First-principles data

Q: What does r2SCAN+rVV10 give for Cs₃Na₂I₃Br₂ in I4/mmm, #139?
A: The electric field gradient (EFG) V_zz at sodium nuclei is 0.46 ×10²¹ V/m², the Na quadrupolar asymmetry parameter η_Q is 0.00, the Na NQCC (absolute value) is 1.15 MHz, the highest ν_NQR(Na) is 0.575 MHz, the electric field gradient (EFG) V_zz at bromine nuclei is 0.26 ×10²¹ V/m² and the Br quadrupolar asymmetry parameter η_Q is 0.00.

Q: What does r2SCAN give for ZrTaIr₂ in Amm2, #38?
A: The electric field gradient (EFG) V_zz at zirconium nuclei is 5.24 ×10²¹ V/m², the Zr quadrupolar asymmetry parameter η_Q is 0.59, the Zr NQCC (absolute value) is 22.3 MHz, the highest ν_NQR(Zr) is 6.32 MHz and the electric field gradient (EFG) V_zz at tantalum nuclei is 3.70 ×10²¹ V/m².

Task: estimate the r2SCAN+U result for TlPu₃Br₈ in R3̄m, #166.
Answer: electric field gradient (EFG) V_zz at thallium nuclei -7.04 ×10²¹ V/m² and Tl quadrupolar asymmetry parameter η_Q 0.09

Task: estimate the r2SCAN+rVV10 result for Ca₂SnS₄ in Pnma, #62.
Answer: electric field gradient (EFG) V_zz at tin nuclei -3.92 ×10²¹ V/m² and Sn quadrupolar asymmetry parameter η_Q 0.44